DFT results

* AgCrSeTe in R3m: PBEsol unit cell volume (hexagonal axes, Z = 3) 268.5 Å³, volume per atom 22.38 Å³
* monoclinic SnGe7C4 in Cm: PBE unit cell volume 394.4 Å³, number of atoms in the cell 24
* orthorhombic Ag2UO4 in Cmmm: r2SCAN+D3(BJ) unit cell volume (Z = 2) 226.7 Å³
* tetragonal HfPbSi2O8 in I-4m2: MACE-MPA-0 (machine-learned potential) unit cell volume (Z = 2) 278.4 Å³
* hexagonal BaGa12O19 in P6_3mc: r2SCAN unit cell volume 672.0 Å³, number of formula units Z 2, volume per atom 10.50 Å³
* hexagonal Ir3PtB4 in P6_3/mmc: r2SCAN unit cell volume (Z = 2) 169.1 Å³, volume per atom 10.57 Å³
* monoclinic GdGa2AlO6 in Cm: MACE-MPA-0+D3(BJ) (machine-learned potential) unit cell volume (Z = 2) 246.3 Å³
* tetragonal Ta4MnCo in I422: PBEsol unit cell volume (Z = 2) 183.7 Å³